According to r²SCAN, Li2CePaSe4 in P2/m has a unit cell volume (Z = 1) of 196.8 Å³ and a volume per atom of 24.60 Å³. At the r²SCAN level, WPt2Cu in P4/mmm shows a unit cell volume of 57.48 Å³ and a number of atoms in the cell of 4. According to MACE-MPA-0 (machine-learned potential), V6SiAs in Pm-3 has a unit cell volume (8 atoms) of 102.9 Å³. At the rev-vdW-DF2 level, AuAsS in P2_1 shows a unit cell volume of 133.7 Å³, a number of formula units Z of 2 and a volume per atom of 22.29 Å³. At the vdW-DF-C09 level, SrCO3 in Imm2 shows a unit cell volume of 133.1 Å³, a number of formula units Z of 2 and a volume per atom of 13.31 Å³. According to r2SCAN+rVV10, SnS in P21/m has a unit cell volume of 96.91 Å³ and a number of formula units Z of 2. According to PET-MAD-S 1.6 (machine-learned potential), HfRh2Zn in Immm has a unit cell volume (Z = 2) of 119.3 Å³ and a volume per atom of 14.91 Å³. At the PBEsol level, BeCdZnS3 in Cm shows a unit cell volume (12 atoms) of 226.6 Å³. At the r2SCAN+rVV10+SOC level, Pb3ZnSTe3 in Amm2 shows a unit cell volume (Z = 2) of 505.2 Å³. At the r²SCAN level, Zn6Ga8Al in P-31m shows a unit cell volume (Z = 1) of 265.7 Å³ and a volume per atom of 17.71 Å³. According to PET-MAD (a learned potential that was trained on r2SCAN), at its own relaxed structure and not DFT's, β-K3AlF6 in I4/m has a unit cell volume of 1503 Å³ and a number of formula units Z of 10. According to PBE, Rb2Ni3S4 in Fmmm has a unit cell volume (Z = 4) of 841.3 Å³ and a volume per atom of 23.37 Å³. At the rev-vdW-DF2 level, BSF in P-3m1 shows a unit cell volume (6 atoms) of 83.70 Å³ and a volume per atom of 13.95 Å³. At the rVV10 level, Mg4IrAgSn2 in P-6m2 shows a unit cell volume (8 atoms) of 168.1 Å³ and a volume per atom of 21.01 Å³. At the PBEsol level, GeO2 in I41/amd shows a unit cell volume (Z = 4) of 126.3 Å³. According to PBEsol, HfTa3Ge2 in Fmm2 has a unit cell volume (Z = 4) of 407.2 Å³ and a volume per atom of 16.97 Å³. At the SevenNet-l3i5 (machine-learned potential) level, Nb2W in C2/m shows a unit cell volume of 105.9 Å³ and a number of formula units Z of 2. At the PBE+D3(BJ) level, tetradymite-type Sb2SeTe2 in R-3m shows a unit cell volume (hexagonal axes) of 445.1 Å³ and a number of atoms in the cell of 15. According to PBEsol, SrPdF5 in Immm has a unit cell volume (Z = 2) of 235.0 Å³ and a volume per atom of 16.79 Å³. According to PBEsol, La3Zn2Ge in Cmmm has a unit cell volume of 302.3 Å³ and a number of formula units Z of 2. At the r²SCAN level, Na3AgBi2O6 in C2 shows a unit cell volume (Z = 2) of 332.4 Å³. At the MACE-MPA-0+D3(BJ) (machine-learned potential) level, GdGa3O6 in Cm shows a unit cell volume of 246.0 Å³, a number of atoms in the cell of 20 and a volume per atom of 12.30 Å³. At the r²SCAN level, Mg2STe in P4/mmm shows a unit cell volume of 88.61 Å³ and a number of formula units Z of 1. According to r2SCAN+rVV10, BaCaBr4 in P2/c has a unit cell volume of 416.8 Å³, a number of formula units Z of 2 and a volume per atom of 34.73 Å³. According to PBEsol, rock-salt CaSe has a unit cell volume (8 atoms) of 202.1 Å³. According to PBEsol+U, HfTiSi2O8 in Immm has a unit cell volume of 232.9 Å³ and a number of atoms in the cell of 24. At the HSE06+D3 level, Li2Ca5(CO3)6·2H2O in P2_1/c shows a unit cell volume (Z = 2) of 795.5 Å³. At the r²SCAN level, NaBaPdH3 in P63/mmc shows a unit cell volume of 193.1 Å³ and a number of formula units Z of 2. At the r2SCAN+rVV10 level, YPaSe4 in P2/c shows a unit cell volume (Z = 2) of 362.0 Å³. According to r²SCAN, TiNbN2 in P4/mmm has a unit cell volume of 40.64 Å³ and a number of formula units Z of 1. According to r²SCAN, Ag2CdSiTe2Se2 in C2 has a unit cell volume of 455.4 Å³ and a number of atoms in the cell of 16. According to PBE, La2Cu9Mn3As7 in Pm has a unit cell volume of 345.2 Å³ and a number of atoms in the cell of 21.